First-principles data

* WMoCuAl9 [P312]: PBEsol+DMFT Sommerfeld coefficient 19.22 mJ/(mol K²)